compound, symmetry, system, theory, result
NbAu2/GaN(10-10), -, -, r²SCAN, interface energy 1.34 J/m²
rubidium mercury iron chloride RbHgFe2Cl8, "C2/m, no. 12", -, r²SCAN+U+rVV10, nearest neighbours (Fe–Cl) 2.19 Å; nearest neighbours (Hg–Cl) 2.91 Å; nearest neighbours (Rb–Cl) 3.20 Å
intermetallic Zr4PtGa3, "Pmm2, no. 25", "substitutional Au on the Pt site (AuPt), sublattice concentration 1/4", LDA, density of states within about 0.4 eV of the Fermi level 0.742 states/eV per atom
NiAs-type IrSn, P63/mmc, -, r²SCAN, magnetic moment 0.00 μB/atom
C10H14O3S2, P21, -, r²SCAN+rVV10, bulk modulus 13 GPa
"Li(110) (Im-3m) grown on YSi2(10-10) (P6/mmm), lattice match 2", -, -, r²SCAN+rVV10, work of separation 1.93 J/m²; shortest distance across 2.52 Å; contact potential -1.32 eV
barium hexafluoroiridate(IV), "R-3m, no. 166", -, r²SCAN, gap slope with pressure -7.4 meV/GPa; calculated gap slope with log volume 0.42 eV; calculated least direct gap slope with log volume 0.42 eV; log moment slope with log volume 0.04; hydrostatic bulk modulus 57.3 GPa
barium strontium sulfide Ba5SrS6, "C2/m, no. 12", calculated at 600 K, r²SCAN+rVV10, lattice thermal conductivity 2.4 W/(m K); isotopically pure lattice thermal conductivity 2.4 W/(m K); lattice thermal conductivity in 100 nm grains 1.6 W/(m K); lattice thermal diffusivity 1.8 mm²/s; isochoric heat capacity 1.29 MJ/(m³ K); heat capacity weighted anharmonic linewidth percent of frequency 5.5
scandium tungsten boride ScWB4, "P6/mmm, no. 191", -, r²SCAN, colour CIELAB (L*) 79; colour CIELAB (a*) 1; colour CIELAB (b*) 2; colour CIELAB (C*) 2
intermetallic Sc8Ni2Ir, "C2/m, no. 12", 193Ir nuclear gamma resonance (NGR) spectrum, r²SCAN, isomer shift against Ir metal (Ir) 2.39 mm/s
intermetallic Y2ScAl2, "P4/mbm, no. 127", -, r²SCAN, colour CIELAB (L*) 73; colour CIELAB (a*) 6; colour CIELAB (b*) -1; colour CIELAB (C*) 6
C2H2BClF3N, "P-1, no. 2", -, r²SCAN+rVV10 shifted to the HSE06 gap, refractive index at long wavelengths 1.56; electronic permittivity 2.42; refractive index at 589 nm 1.57; birefringence at long wavelengths 0.130; birefringence at 589 nm 0.138; Abbe number 59